DFT results

When La2IrAuC (P4/mmm) is calculated with r²SCAN, the plasma frequency is 4.50 eV, the Fermi-surface rms average of v_F is 6.46 ×10⁵ m/s, the λ × ρ_0 is 16.5 ×10⁻¹⁶ Ω m², the lowest plasma frequency ω_p is 4.29 eV, the highest plasma frequency ω_p in any direction is 4.88 eV and the ρλ product along the best axis is 14.5 ×10⁻¹⁶ Ω m².
When ZnPtSrGe2 (I-4m2) is calculated with r²SCAN, the plasma frequency is 5.10 eV, the Fermi-surface rms average of v_F is 7.79 ×10⁵ m/s, the λ × ρ_0 is 15.1 ×10⁻¹⁶ Ω m², the lowest plasma frequency ω_p is 4.94 eV, the highest plasma frequency ω_p in any direction is 5.41 eV and the ρλ product along the best axis is 13.6 ×10⁻¹⁶ Ω m².